Simulation summary

According to r²SCAN+rVV10 with HSE06 band edges, Pm-3m SrMnO3(100) on Fm-3m LaN(100) has a VBO (film − the substrate) of -1.26 eV and a CBO (film − the substrate) of 0.0455 eV.
According to r²SCAN+rVV10 with HSE06 band edges, tetragonal AgAlSe2(110) deposited on cubic Si(111) has a VBO (film − the substrate) of -1.23 eV.
At the r²SCAN+rVV10 with HSE06 band edges level, tetragonal CdAs2(100) deposited on tetragonal AgLaOS(001) shows a VBO (film − the substrate) of 0.00 eV and a CBO (film − the substrate) of -1.49 eV.
At the r²SCAN+rVV10 with HSE06 band edges level, orthorhombic RbO(011) deposited on tetragonal ZnF2(100) shows a VBO (film − the substrate) of 5.02 eV and a CBO (film − the substrate) of 2.37 eV.
At the r²SCAN+rVV10 with HSE06 band edges level, I41/amd ZrSiO4(100) on I41/a HfGeO4(112) shows a VBO (film − the substrate) of -0.370 eV and a CBO (film − the substrate) of -0.123 eV.
At the r²SCAN+rVV10 with HSE06 band edges level, P212121 BaGeO3(001) on I4/mmm Bi2O2Te(112) shows a VBO (film − the substrate) of -3.46 eV.
At the r²SCAN+rVV10 with HSE06 band edges level, triclinic In4Sn3O12(001) deposited on InSe(0001) (P63/mmc) shows a VBO (film − the substrate) of -2.09 eV and a CBO (film − the substrate) of -0.435 eV.
At the r²SCAN+rVV10 with HSE06 band edges level, cubic PbTiO3(100) deposited on cubic SrO(100) shows a VBO (film − the substrate) of 0.18 eV and a CBO (film − the substrate) of -1.89 eV.
According to r²SCAN+rVV10 with HSE06 band edges, P2/c InNbO4(110) on P-62m NaO(10-10) has a VBO (film − the substrate) of -2.92 eV and a CBO (film − the substrate) of -2.03 eV.
According to r²SCAN+rVV10 with HSE06 band edges, tetragonal AlInAs2(001) [zincblende (100)] deposited on cubic GaAs(100), lattice match 2 (remark: not checked against measurements) has a VBO (film − the substrate) of -0.21 eV and a CBO (film − the substrate) of -0.12 eV.
At the r²SCAN+rVV10 with HSE06 band edges level, rhombohedral Ba2NF(0001) deposited on orthorhombic GeSe(100) shows a VBO (film − the substrate) of 0.65 eV and a CBO (film − the substrate) of 1.15 eV.
At the r²SCAN+rVV10 with HSE06 band edges level, Pbam PbZrO3(100) on P42/mnm SnO2(100), fit 2 shows a VBO (film − the substrate) of 2.42 eV and a CBO (film − the substrate) of 3.10 eV.
According to r²SCAN+rVV10 with HSE06 band edges, cubic Y2Ti2O7(110) deposited on pyrochlore Gd2Sn2O7(110) (remark: 4f levels left out) has a VBO (film − the substrate) of -0.102 eV and a CBO (film − the substrate) of -0.155 eV.
At the r²SCAN+rVV10 with HSE06 band edges level, tetragonal ZnGa2Se4(100) deposited on cubic ZnSe(100) shows a VBO (film − the substrate) of -0.112 eV and a CBO (film − the substrate) of -0.0255 eV.
At the r²SCAN+rVV10 with HSE06 band edges level, P-43m Cu3NbSe4(110) on F-43m CdS(110) shows a VBO (film − the substrate) of 1.22 eV and a CBO (film − the substrate) of 1.26 eV.
At the r²SCAN+rVV10 with HSE06 band edges level, orthorhombic CaSnO3(010) deposited on cubic ZnS(110) shows a VBO (film − the substrate) of -1.53 eV and a CBO (film − the substrate) of -0.728 eV.
According to HSE06, F-43m CdS(100) on F-43m CuBr(100), fit 2 (remark: not checked against measurements) has a VBO (film − the substrate) of -1.58 eV and a CBO (film − the substrate) of -1.65 eV.
At the r²SCAN+rVV10 with HSE06 band edges level, rhombohedral GeSb2Te4(0001) deposited on cubic Cu3TaS4(110) shows a VBO (film − the substrate) of 0.61 eV.
At the r²SCAN+rVV10 with HSE06 band edges level, zircon-type CaCrO4(100) deposited on monoclinic As2Te3(001) shows a VBO (film − the substrate) of -3.24 eV and a CBO (film − the substrate) of -0.35 eV.
According to r²SCAN+rVV10 with HSE06 band edges, C2/c Nb2O5(100) on Pmc21 InGaN2(010) [wurtzite (10-10)] has a VBO (film − the substrate) of -1.80 eV and a CBO (film − the substrate) of 0.72 eV.
According to r²SCAN+rVV10 with HSE06 band edges, cubic BeS(110) deposited on orthorhombic Mg2SiO4(010) has a VBO (film − the substrate) of 2.16 eV and a CBO (film − the substrate) of -0.54 eV.
At the r²SCAN+rVV10 with HSE06 band edges level, cubic CdS(110) deposited on cubic Li2Se(110) shows a VBO (film − the substrate) of -0.164 eV and a CBO (film − the substrate) of -1.73 eV.
At the HSE06 level, F-43m GaSb(110) on I-42d CuInTe2(110) shows a VBO (film − the substrate) of 0.31 eV.
According to r²SCAN+rVV10 with HSE06 band edges, cubic ZnTe(100) deposited on tetragonal Cu2CdSiTe4(001) has a VBO (film − the substrate) of 0.335 eV and a CBO (film − the substrate) of 1.23 eV.